Computed values

formula  space group  system  functional  remark  result
CsSnS3  P-1  -  r²SCAN+rVV10  -  avg. Bader vol. (Cs) 38.2 Å³; avg. Bader vol. (Sn) 16.7 Å³; avg. Bader vol. (S) 32.0 Å³
C$_{5}$H$_{5}$NICl  P2$_{1}$/m  -  r²SCAN+rVV10 shifted to the HSE06 gap  -  refractive index n$_{b}$ at 589 nm 1.78; n at 589 nm along the indicatrix axis 32° from the crystallographic c axis 1.98; principal refractive index at 589 nm (19° from a) 2.14
CoPt9In2  P4/mmm  -  r2SCAN meta-GGA  -  n(In 5p) per atom summed over filled states 2.1; E$_{F}$-referenced center of mass of the occupied In 5p partial DOS -4.78 eV
Ba$_{5}$O$_{21}$Si$_{8}$  C2/c  missing oxygen atom, site 8f at 0.2 0.39 0.65  r²SCAN with HSE06 band edges  further charges may be stable; The perfect crystal gains by a distortion that a defect or a carrier set off in another calculation, so it is probably unstable at 0 K, and these numbers are for the undistorted form  (2+/0) transition level above the valence band 1.89 eV; (2+/0) transition level below the conduction band 4.41 eV
C$_{2}$NaO$_{6}$Zn  R-3  -  HSE06 hybrid DFT  -  theoretical band gap in one spin channel 6.97 eV
amorphous (SiO$_{2}$)$_{0.621}$(Al$_{2}$O$_{3}$)$_{0.221}$(Y$_{2}$O$_{3}$)$_{0.159}$  -  -  a learned potential  -  ρ 3.122 g/cm3; total atom concentration 73.925 atoms/nm³; mean coordination of the cations 4.658
Bi$_{2}$NiSc$_{6}$  P-62m  -  r2SCAN meta-GGA  -  optical dielectric constant (real part, 633 nm) 4.9; ε″(633 nm) 12
F$_{6}$KMoPb  P-31c  -  r²SCAN+U  -  magnetization 0.21 T
AgAuCs$_{2}$  Fm-3m  element: Ag  r²SCAN+rVV10, harmonic  -  r2SCAN-calculated lowest optical vibrational frequency at Γ (minus sign for imaginary modes) 39 cm-1; highest Γ-point phonon frequency without LO-TO splitting (r2SCAN) 67 cm-1; lowest r2SCAN phonon frequency at zone-boundary points q = G/2 (negative if imaginary) 10 cm-1; r²SCAN minimum phonon frequency (negative if imaginary, otherwise set to 0) 0 cm-1; highest r2SCAN phonon frequency 77 cm-1; mean phonon wavenumber at the r²SCAN level 47 cm-1
Pt$_{3}$Se$_{7}$TaTe  Pm  -  DFT-LDA  -  theoretical band-gap energy 0.00 eV
LaAlO3  R-3c  Ge migration by the interstitial mechanism, rhombohedral, charge +4  HSE06 hybrid DFT  -  migration barrier along [1 2 -1] 1.51 eV
C$_{2}$CrMnSc  C2/m  -  r2SCAN meta-GGA  -  average partial charge on scandium by Bader partitioning 1.65 e; average partial charge on chromium by Bader partitioning 0.98 e; average partial charge on manganese by Bader partitioning 0.73 e; average partial charge on carbon by Bader partitioning -1.68 e